Calculated properties

r2SCAN+U+rVV10 gives MoBr₂Cl in Pmmn, No. 59 a mean atomic spin moment of molybdenum including its induced spin density of 3 μ_B.

r2SCAN+rVV10 predicts that Ba₂MgThSe₅ in Cmc2₁, No. 36 has a magnesium electric field gradient (Vzz) of 1.86 ×10²¹ V/m², a magnesium electric field gradient (EFG) asymmetry parameter of 0.36, an absolute value of eQV_zz/h at the magnesium nucleus of 8.94 MHz, a frequency of the uppermost Mg NQR line of 2.62 MHz, a thorium electric field gradient (Vzz) of 12.1 ×10²¹ V/m² and a thorium electric field gradient (EFG) asymmetry parameter of 0.49.

r²SCAN predicts that Sr3Al4O9 in P-1 (at 300 K) has a lattice thermal conductivity (κl) along [100] of 3.0 W/mK, a lattice contribution to the b-axis thermal conductivity of 3.3 W/mK and a lattice thermal conductivity along [001] of 3.6 W/mK.

mBEEF gives BaSrPdZn in R3m, No. 160 (keeping the BaSrPdAl lattice) (remark: doubtful) a mean Fermi speed of 3.407 10⁵ m/s.

r²SCAN predicts that Ca₃RhGa₃ in C2/m, No. 12 has a distance between the nearest rhodium and gallium atoms of 2.49 Å, a smallest gallium–gallium separation d_min of 2.57 Å, a distance between the nearest calcium and gallium atoms of 3.05 Å and a distance between the nearest calcium and rhodium atoms of 3.12 Å.

r2SCAN+rVV10 with HSE06 band edges predicts that Ga(010) on Al₂O₃(011̄2) (corundum type) has a φBn of 3.78 eV.

r²SCAN gives ZnScInSSe₃ in P1, No. 1 a static dielectric constant of 9.5.

LDA predicts that Sr₂MgSe₃ in P3̄m1, No. 164 has a CBM effective mass of 0.38 mₑ.

r2SCAN with HSE06 band edges gives a fluorine dopant on an oxygen site (F_O) in Ni₂Sc₂O₇ in Fd3̄m, No. 227 (Wyckoff position 48f (0.34, 0.12, 0.12), chemical potentials set by the host's decomposition products) (remark: further charges may be stable) a defect formation energy with EF halfway between the VBM and CBM of 0.41 eV.

PBEsol+DMFT gives Ca₃Mn₂CoRu₃As₆ in F222, No. 22 a largest local d moment surviving at long times in the paramagnet of 1.944 μ_B, a max. instantaneous d moment of 2.622 μ_B and a m*/m_band of 3.118.

r2SCAN+rVV10 predicts that Pd₅TeSe₁₂ in C2/m, No. 12 has a partial DOS of Pd 4d states at EF per eV and Pd atom of 0.15, a partial DOS of Te 5s states at EF per eV and Te atom of 0.026, a partial DOS of Te 5p states at EF per eV and Te atom of 0.046 and a partial DOS of Se 4p states at EF per eV and Se atom of 0.16.

r²SCAN predicts that Ni₃Pt₃Sn₂ in Pmmm, No. 47 has an average Bader volume of Ni of 11.5 Å3, an average Bader volume of Pt of 17.9 Å3 and an average Bader volume of Sn of 14.2 Å3.

HSE06 predicts that CsLiPr₂S₄ in Cmcm, No. 63 (remark: 4f levels left out) has a calculated minimum direct band gap of 2.68 eV.

r2SCAN+rVV10 predicts that LaYAg2Sb4 in P4mm has a bulk modulus B0 of 71 GPa.

HSE06 gives LaAm4O(BO3)3 in Cm a calculated minimum direct band gap of 0.72 eV.

HSE06 gives Mg₅Ti₁₃O₃₀ in Cm, No. 8 a magnitude of the largest Ti magnetic moment within atomic spheres of 0.65 μ_B.